Computed values

HSE06 run on In₄GaP₃As₂ (Imm2) finished: enthalpy of formation = -0.4 eV per atom
r2SCAN with HSE06 band edges run on ScIn(BO₃)₂ (R-3), native O interstitial (Oᵢ), in the growth that favours it most finished: ΔH_f (E_F = E_VBM + E_g/2) = 2.96 eV
a dielectric-dependent hybrid with spin–orbit coupling run on CaZr₀.₂₅Ti₀.₇₅O₃/La₀.₅Bi₀.₅GaO₃ heterojunction, pseudomorphic on K₀.₅Na₀.₅TaO₃(001) (remark: this method failed a lab check: barrier for electrons) finished: electron barrier from CaZr₀.₂₅Ti₀.₇₅O₃ into La₀.₅Bi₀.₅GaO₃ = 0.837 eV
r2SCAN with spin–orbit coupling run on Ga₄TiO₈ (C2/m), mobile holes (h⁺) (remark: The holes are so heavy that they may hop rather than move in bands, which the calculation assumes) finished: highest power factor normalised by the relaxation time at room temperature = 8.7 ×10¹⁰ W/(m K² s), highest power factor normalised by the relaxation time at 600 K = 20 ×10¹⁰ W/(m K² s), highest power factor normalised by the relaxation time at 900 K = 29 ×10¹⁰ W/(m K² s)
r2SCAN+U run on LaYNpO₆ (P-31c) finished: calculated E_g (direct) = 2.88 eV, calculated band gap including spin-orbit coupling = 2.55 eV
r2SCAN+U run on FeSc2NpO8 (Cmmm) finished: V_zz(Fe) = -9.27 ×10²¹ V/m², EFG asymmetry (Fe) = 0.49, V_zz(Sc) = -2.77 ×10²¹ V/m², EFG asymmetry (Sc) = 0.62, absolute value of the nuclear quadrupole coupling constant of scandium = 14.7 MHz, highest pure quadrupole resonance frequency of scandium = 3.03 MHz
r2SCAN+rVV10 run on AgAuCl6 (C2/m) finished: effective electron mass in the a direction = 0.22 m_0, effective mass of electrons along the ab-plane normal = 17 m_0, conduction-band effective mass along b = 24 m_0
r2SCAN, against HSE06's band edges run on InAlO3 (P63/mmc), interstitial Ni finished: donor depth below E_c = 0.38 eV, min(E_T − E_V, E_C − E_T) for the deepest defect level = 1.53 eV
r2SCAN run on CuInSiO₄ (Imma), substitutional Al on the Si site (Al_Si), 1 in 6 finished: cell parameter a = 5.768 Å, lattice parameter b = 6.800 Å, c lattice constant = 7.827 Å, doped-site bond distance d_avg, averaged over the 4 nearest neighbours = 1.799 Å, per-atom volume change ΔV/V_0 = -0.500 %
PBEsol+U run on PtCrTaO₆ (P4₂nm) (remark: without LO-TO splitting) finished: top zone-centre optical mode = 819 cm⁻¹
GFN1-xTB (tight binding) run on Pb₅Se₄Te (C2/m) finished: polycrystalline shear modulus in the Voigt-Reuss-Hill approximation = 48.73 GPa, Hill-averaged Young's modulus = 125.0 GPa, polycrystalline Poisson's ratio ν (Hill average) = 0.282, polycrystalline longitudinal sound velocity = 4.181 km/s, polycrystalline shear wave velocity = 2.302 km/s, θ_D^el = 255.5 K
r2SCAN+rVV10 run on film of copper gallium diselenide (110) on AlGaAs₂(100) [zincblende (110)] (remark: not checked against measurements) finished: hole barrier from CuGaSe₂ into AlGaAs₂ = 0.21 eV, electron barrier from AlGaAs₂ into CuGaSe₂ = -0.59 eV
TM run on HgGa₂Se₄ (P-42m) finished: cell volume per atom = 26 Å^3/atom
r2SCAN with spin–orbit coupling run on SrCa₄Te₅ (I4/mmm) finished: S_a (undoped, 900 K) = -245 uV/K
r2SCAN run on Sc₃AuAl₃Sn₂ (P-62m) finished: enthalpy of formation = -0.6 eV per atom
r2SCAN run on TiNb₃Ga₂C₂ (P3m1) finished: electron–phonon coupling constant λ = 0.34, relative contribution of the three lowest phonon branches to λ = 20 %, superconducting T_c = 0.00 K, superconducting Tc from anisotropic theory = 0.16 K, electronic specific heat coefficient γ including electron-phonon enhancement = 9.0 mJ/(K² mol of formula units), spin-summed Fermi-level DOS = 0.36 per eV per atom